compound & space group & method & result \\
\hline
Sn$_{2}$SrAs$_{2}$ & R-3m & r2SCAN+rVV10 & Wulff-averaged surface energy 0.46 J/m²; Wulff area ratio A$_{hkl}$/A$_{total}$ for the dominant form 46 %; Wulff shape flatness 1.43; equilibrium crystal shape (ECS) elongation 1; sphericity of the Wulff shape 0.85; formation energy of a 5-nanometer particle -0.544 eV per atom \\
CsPd4Ge2Si & P4/mmm & DFT-r2SCAN & Wulff-averaged surface energy 0.53 J/m²; Wulff area ratio A$_{hkl}$/A$_{total}$ for the dominant form 49 %; Wulff shape flatness 2.2; equilibrium crystal shape (ECS) elongation 1; sphericity of the Wulff shape 0.83; formation energy of a 5-nanometer particle -0.318 eV per atom \\
AuZr$_{3}$ & Pm-3m & DFT-r2SCAN & Wulff-averaged surface energy 1.709 J/m²; Wulff shape flatness 1; equilibrium crystal shape (ECS) elongation 1; sphericity of the Wulff shape 0.98; formation energy of a 5-nanometer particle 0.025 eV per atom \\